DFT results

Ca2PH (P-3m1); r2SCAN meta-GGA; unit cell volume (Z = 1): 95.88 Å³; volume per atom: 23.97 Å³
Pt6SnPb (P4/mmm); r2SCAN meta-GGA; unit cell volume (8 atoms): 134.3 Å³
MgLaPd2Al (I-4m2); HSE06 hybrid DFT; unit cell volume: 206.6 Å³; number of atoms in the cell: 10
CrCu3 (Pm-3m); r2SCAN meta-GGA (remark: not the ground state; doubtful); unit cell volume: 50.41 Å³; number of formula units Z: 1; volume per atom: 12.60 Å³
alpha-Ti; DFT (PBE); unit cell volume: 34.79 Å³; number of atoms in the cell: 2
ZrGeO4 (Cmmm); SevenNet-0+D3(BJ) (machine-learned potential); unit cell volume: 135.9 Å³; number of formula units Z: 2
Li2NbSbO6 (R3); DFT (PBEsol); unit cell volume (hexagonal axes, Z = 3): 337.4 Å³; volume per atom: 11.25 Å³
ZrW3Si8 (Amm2); DFT (PBEsol); unit cell volume (24 atoms): 348.8 Å³
ZnFe2(SeO4)4 (P-1); r2SCAN+U; unit cell volume: 765.0 Å³; number of atoms in the cell: 46; volume per atom: 16.63 Å³
O3-type NaCrO2; SevenNet-l3i5 (machine-learned potential) (remark: not the ground state); unit cell volume (hexagonal axes, 12 atoms): 129.0 Å³
SbB5P6 (Amm2); GFN1-xTB (tight binding); unit cell volume: 409.4 Å³; number of formula units Z: 2; volume per atom: 17.06 Å³
MoCo5 (Cmmm); MACE-MPA-0 (machine-learned potential); unit cell volume: 136.6 Å³; number of formula units Z: 2
Y3ScO6 (R3); DFT (PBEsol); unit cell volume (hexagonal axes, 30 atoms): 405.5 Å³
Mo4C (P21/c); r2SCAN meta-GGA; unit cell volume (80 atoms): 1099 Å³; volume per atom: 13.74 Å³
Ta2W3Mo4 (P-3m1); MACE-MPA-0 (machine-learned potential); unit cell volume: 146.7 Å³; number of formula units Z: 1; volume per atom: 16.30 Å³
InGaAlN3 (P3m1); PET-OMat-S (machine-learned potential); unit cell volume: 153.0 Å³; number of atoms in the cell: 12
ThTe2 (P-3m1); r2SCAN+rVV10; unit cell volume (3 atoms): 120.1 Å³
GaBP2 (P3m1); DFT-LDA; unit cell volume: 123.9 Å³; number of atoms in the cell: 8; volume per atom: 15.49 Å³
Te-I; r2SCAN+D4; unit cell volume (3 atoms): 104.6 Å³
UNiOs2 (P4/mmm); r2SCAN meta-GGA; unit cell volume (Z = 1): 61.08 Å³
CSi3 (C2/m); DFT (PBE); unit cell volume: 251.5 Å³; number of atoms in the cell: 16; volume per atom: 15.72 Å³
TiMoCN (Cm); DFT (PBEsol); unit cell volume (Z = 6): 254.4 Å³
CrPtF6 (P-31c); DFT (PBEsol); unit cell volume: 193.4 Å³; number of formula units Z: 2
CdHg2Zn2Te5 (R3m); r2SCAN meta-GGA; unit cell volume (hexagonal axes, 30 atoms): 978.6 Å³; volume per atom: 32.62 Å³
orthorhombic Cu2GeSe3 (Imm2); BEEF-vdW; unit cell volume: 276.2 Å³; number of formula units Z: 2
Mg2SnGeO6 (R3); rigid-ion Morse (force field); unit cell volume (hexagonal axes): 319.8 Å³; number of atoms in the cell: 30
V2CuGa (P4/mmm); AM05; unit cell volume (Z = 1): 50.58 Å³
K2Li3FeO4 (P21/c); r2SCAN meta-GGA; unit cell volume: 493.6 Å³; number of atoms in the cell: 40
SnBiSbTe4 (R3m); rev-vdW-DF2; unit cell volume (hexagonal axes, 21 atoms): 700.3 Å³
LiSnH (P21/m); DFT (PBEsol); unit cell volume (Z = 2): 96.90 Å³; volume per atom: 16.15 Å³
LaZnCd (P63/mmc); HISS; unit cell volume: 152.8 Å³; number of atoms in the cell: 6; volume per atom: 25.47 Å³
Sn4S2Se5Te (P3m1); rev-vdW-DF2; unit cell volume: 313.1 Å³; number of atoms in the cell: 12